tetragonal LiFe(SeO3)2 (I-42d, no. 122)
functional: r2SCAN+U
principal EFG component V_zz at the Li site: 0.147 ×10²¹ V/m²
EFG asymmetry parameter η at the Li site: 0.03
unsigned quadrupole coupling constant (QCC) of Li: 0.142 MHz
highest Li NQR frequency: 0.071 MHz
principal EFG component V_zz at the Fe site: -1.56 ×10²¹ V/m²
EFG asymmetry parameter η at the Fe site: 0.69

CsNbB2O6 (Pmn21), O vacancy, site 2a at 0 0.94 0.39
functional: r2SCAN with HSE06 band edges
remark: further charges may be stable
no. of unpaired electrons for defect charge +2: 0.00
no. of unpaired electrons for defect charge +1: 1

trigonal Cs2CeCl6 (P-3m1, no. 164), at 300 kelvin
functional: r2SCAN+rVV10
κ_lat: 0.52 W/(m K)
lattice thermal conductivity κ_l in the absence of isotopic disorder: 0.52 W/(m K)
phonon thermal conductivity for a grain size of 100 nm: 0.47 W/(m K)
lattice thermal diffusivity (D_lat): 0.41 mm²/s
C_V/V: 1.26 MJ/(m³ K)
heat-capacity-weighted anharmonic linewidth-to-frequency ratio in percent: 6.7

orthorhombic InGaS3 (Cmc21, no. 36), S-on-In antisite defect, growth conditions most conducive to defect formation
functional: r2SCAN+rVV10 with HSE06 band edges
charge-state 0 formation energy (E_F at the VB maximum): 1.62 eV
charge-state -1 formation energy (E_F at the VB maximum): 3.00 eV